Simulation summary

| Compound | Symmetry | Case | Functional | Remark | Result |
|---|---|---|---|---|---|
| Y2ZrGa2 | P4/mbm | - | r2SCAN | - | log moment slope with log volume 2.39; hydrostatic bulk modulus 77.6 GPa |
| TiSnO4 | I41md, tetragonal | - | r2SCAN | - | largest shear thickness coupling k2 0.2 %; largest clamped film e31f 0.55 C/m²; largest harvesting figure 0.3 GPa |
| Li2PaPuSe4 | P2/m, monoclinic | - | r2SCAN | - | resistivity times mean free path along worst axis 218 ×10⁻¹⁶ Ω m²; spin polarisation of current 100 % |
| Ba3SiS5 | I4/mcm, tetragonal | holes | r2SCAN + SOC | - | Seebeck coefficient at 600 K (doping 1e+18 per cm³) 638 μV/K; Seebeck coefficient at 600 K (doping 1e+19 per cm³) 442 μV/K; Seebeck coefficient at 600 K (doping 1e+20 per cm³) 258 μV/K; Seebeck coefficient at 600 K (doping 1e+21 per cm³) 112 μV/K |
| LiRe2O2F6 | C2, monoclinic | - | r2SCAN | - | states at Fermi level with spin-orbit coupling 0.23 per eV per atom |
| Tl4InI5 | I4/m, tetragonal | - | r2SCAN+rVV10 shifted to the HSE06 gap | - | refractive index at 589 nm (across c) 2.71; refractive index at 589 nm (along c) 2.72 |
| Ti2RhIrAs2 | Pm | Ir vacancy, site 1b at 0.69 0.5 0.56 | HSE06 | further charges may be stable | transition level above valence band (+1/0) 0.98 eV; transition level below conduction band (+1/0) 0.74 eV; transition level above valence band (0/-1) 1.01 eV; transition level below conduction band (0/-1) 0.72 eV |
| Ba3Pd4Zn4 | I-43m, cubic | (001) face, 7.9 Å film | r2SCAN | - | density of states within about 0.2 eV of the Fermi level 0.470 states/eV per atom |